DFT results

1. (10-11)-oriented SnIn3Au3 surface [R-3, no. 148], 13.1 Å slab: HSE06 (remark: doubtful) N(E) within ~0.2 eV of EF 0.333 states/eV per atom
2. LiPdPaS3 [Cmcm]: r2SCAN+rVV10 shifted to the HSE06 gap real part of the refractive index for E ∥ a at 589 nm 4.49, refractive index nb at 589 nm 3.17, RI at 589 nm (along c) 4.34
3. AlRhCe [Pnma, no. 62]: r2SCAN bulk elastic modulus 94 GPa
4. Co2UGe2 [I4/mmm, no. 139]: r2SCAN μ0M 0.042 T, P(EF) 11 %
5. ScY3Sb4 [Cmmm, no. 65]: r2SCAN+rVV10 electric field gradient (EFG) Vzz at scandium nuclei -0.04 ×10²¹ V/m²
6. CClSb [I4mm, no. 107]: MVS (remark: doubtful) hole effective mass mh* harmonically averaged over directions 1.618 m0
7. AlZn3Hf2 [P6_3/mmc, no. 194]: r2SCAN unscreened free-carrier plasma energy ħω_p 3.91 eV, position of the lowest plasmon resonance 14.90 eV, solar absorptance at zero transmittance 43 %, daylight transmission at 10 nm thickness 26 %, hyperbolic window width 0.00 eV, absorptive part ε2 of the interband dielectric function averaged from 800 to 2500 nm 38
8. PuNa2Br5 [Cmcm, no. 63]: r2SCAN+rVV10 total magnetic moment per atom 0.62 Bohr magnetons per atom
9. Nb2PuK3O9 [P-3m1, no. 164]: r2SCAN+U ΔEf -2.81 eV atom⁻¹
10. GaRuZr [P-62m, no. 189]: r2SCAN optical reflectivity R at 450 nm 51 %, optical reflectivity R at 550 nm 49 %, optical reflectivity R at 633 nm 45 %, optical reflectivity R at 650 nm 44 %
11. AlSiCN [P3m1, no. 156]: r2SCAN total magnetic moment per atom 0.00 Bohr magnetons per atom
12. Ni2HoP2 [I4/mmm, no. 139]: r2SCAN Drude plasma frequency 4.23 eV, r.m.s. Fermi speed 5.55 ×10⁵ m/s, resistivity–mean free path product (ρλ) 15.8 ×10⁻¹⁶ Ω m², minimum plasma energy ħω_p 4.04 eV, maximum plasma frequency 4.59 eV, product of bulk resistivity and mean free path (ρ0λ) along the optimal axis 13.2 ×10⁻¹⁶ Ω m²
13. Re2SiGe [P2_1, no. 4]: MS0 (remark: doubtful: it includes the strain energy of another functional's geometry) ΔEf 0.01 eV atom⁻¹
14. Rb2ZnNp3O12 [C2/m]: r2SCAN+U electric field gradient (EFG) Vzz at rubidium nuclei 0.55 ×10²¹ V/m², η of the EFG at Rb 0.21, magnitude of CQ(Rb) 1.78 MHz, highest-frequency Rb NQR line 0.897 MHz, electric field gradient (EFG) Vzz at zinc nuclei -1.87 ×10²¹ V/m², η of the EFG at Zn 0.50
15. C16H6O10Ti2 [I4_122, no. 98]: r2SCAN+rVV10 bulk elastic modulus 40 GPa
16. C10H20O6 [P2_1, no. 4]: r2SCAN+rVV10 conduction-band effective mass along b 0.98 m0, effective electron mass in the a direction 1.2 m0
17. Ta2Sr4O9 [P-3c1, no. 165], T = 300 K: r2SCAN phonon frequency below which 50% of the heat is carried 46 cm-1, phonon frequency below which 90% of the heat is carried 174 cm-1
18. Bi6GeTe10 [R-3m, no. 166]: r2SCAN + spin-orbit coupling (remark: The undoped crystal's own electrons and holes change the coefficient by 10 μV/K or more up to 10¹⁹ per cm³ at 300 K, up to 10²⁰ at 600 K and up to 10²⁰ at 900 K, and the second set's often at heavier doping and lower temperature too. Those values, of which some even have their sign reversed, hang on the gap, and on giving electrons and holes the same relaxation time. r2SCAN usually makes a gap too narrow. HSE06 gives these bands a gap of 0.02 eV) Seebeck coefficient S (undoped, DOS scattering, 300 K) -27 μV/K, Seebeck coefficient S (undoped, DOS scattering, 600 K) -58 μV/K, Seebeck coefficient S (undoped, DOS scattering, 900 K) -69 μV/K
19. Ag3K3As2 [R-3m, no. 166]: r2SCAN+D3(BJ) minimum optical phonon frequency ω_min at the Γ point (imaginary modes negative) 64.99 cm-1, direction-averaged optical dielectric constant 7.494, mean long-wavelength refractive index 2.737
20. Ni4Ti2HfAs4 [Pm, no. 6]: r2SCAN 44 component of the elastic stiffness tensor in Voigt notation 75.0 GPa, 55 component of the elastic stiffness tensor in Voigt notation 64.4 GPa, 66 component of the elastic stiffness tensor in Voigt notation 82.5 GPa, 15 component of the elastic stiffness tensor in Voigt notation 1.7 GPa, 25 component of the elastic stiffness tensor in Voigt notation 4.8 GPa, 35 component of the elastic stiffness tensor in Voigt notation 10.2 GPa
21. Ga2PtCa [Cmcm, no. 63]: r2SCAN G 35 GPa, modulus of elasticity 90 GPa
22. Sr4GeSi3 [Pmm2, no. 25]: r2SCAN average Bader volume per Sr atom 21.4 Å^3, average Bader volume per Ge atom 35.0 Å^3, average Bader volume per Si atom 34.3 Å^3
23. ScAl3C3(10-10) (P6_3/mmc) on top of MoS2(0001) (R3m): r2SCAN+rVV10 ideal work of separation 0.50 J m⁻², shortest interatomic distance across the interface 2.47 Å, interface dipole Δ -0.67 eV
24. Bi2LuO4Cl [P4/mmm, no. 123], electron carriers: HSE06 + spin-orbit coupling thermopower S with 1e+18 carriers/cm³ at 600 K -435 μV/K, thermopower S with 1e+19 carriers/cm³ at 600 K -243 μV/K, thermopower S with 1e+20 carriers/cm³ at 600 K -88 μV/K
25. Cd2HgS3 [Cc, no. 9], Li_Cd defect, on the 4a site, fractional coordinates 0.5, 0.08, 0.5: r2SCAN+rVV10 with HSE06 band edges (remark: further charges may be stable) (+/-) defect level above the top of the valence band 0.15 eV, (+/-) defect level below the bottom of the conduction band 1.38 eV
26. CeNaFr2Br6 [Fm-3m, no. 225]: r2SCAN+U size of the spin moment per cerium atom with spin-orbit interaction included 0.99 μB, net spin moment μS from a spin-orbit calculation 0.99 μB per formula unit
27. (124)-oriented PtRh3Y3LaSbTe3 surface [Amm2, no. 38]: r2SCAN (remark: may be polar) surface energy per unit area 0.97 J m⁻²
28. Pt5RhY2 [P-3m1, no. 164]: r2SCAN (remark: the magnetic order is undecided) largest local moment 0.21 μB, μ0M 0.03 T, magnitude of the spin polarisation of the Fermi-level density of states 6 %, FM stabilisation energy against the most favourable competing order 0.0 meV per magnetic atom
29. Ti4HfC2N3 [R3m, no. 160], V_C^0 defect (next to 6 Ti), periodic cell with 40 atoms: HSE06 N(E) within ~0.4 eV of EF 0.266 states/eV per atom
30. MgAg2F8 [P2_1/c, no. 14], wavelength: 193: HSE06 with independent particles, at long wavelengths independent-particle refractive index n(λ → ∞) from the HSE06 band structure 1.70, long-wavelength birefringence in the independent-particle approximation with HSE06 bands 0.283
31. PtMgLa4 [F-43m, no. 216]: r2SCAN average Bader volume per La atom 31.5 Å^3, average Bader volume per Mg atom 31.3 Å^3, average Bader volume per Pt atom 33.8 Å^3
32. KTlWSe4 [P21/m]: r2SCAN+rVV10 avg. Bader charge (K) 0.82 e, avg. Bader charge (Tl) 0.64 e, avg. Bader charge (W) 1.45 e, avg. Bader charge (Se) -0.73 e